First-principles data

Calculations on GeHfO$_3$ in Pm-3m, No. 221 with MACE-MPA-0 (machine-learned potential) yield a unit-cell volume of 69.08 Å³ and a number of formula units Z of 1.

Calculations on SnPbAuCl7 in P1 with DFT (r2SCAN) yield a unit-cell volume (Z = 1) of 284.6 Å³.

With DFT (r2SCAN), we obtain for SbAsN$_6$ in R3, No. 146 a volume of the conventional unit cell (hexagonal axes, 24 atoms) of 282.6 Å³ and a volume per atom of 11.78 Å³.

Calculations on YbFe$_2$O$_4$ in R-3m, No. 166 with DFT (r2SCAN) (remark: doubtful) yield a cell volume (hexagonal axes, Z = 3) of 256.1 Å³ and a volume per atom of 12.20 Å³.

Calculations on LiTaS$_3$ in R3c, No. 161 with DFT (PBEsol) yield a volume of the unit cell (hexagonal axes, Z = 6) of 555.3 Å³ and a volume per atom of 18.51 Å³.

With DFT (r2SCAN), we obtain for Ta$_2$CN in P4/mmm, No. 123 a unit cell volume (4 atoms) of 43.40 Å³ and a volume per atom of 10.85 Å³.

With DFT (r2SCAN), we obtain for Y$_4$Ni$_2$InSn$_4$ in C2/m, No. 12 a unit cell volume (22 atoms) of 508.9 Å³ and a volume per atom of 23.13 Å³.

With DFT (LDA), we obtain for HfRh$_2$Al in Fm-3m, No. 225 a cell volume V of 236.8 Å³ and a number of atoms in the cell of 16.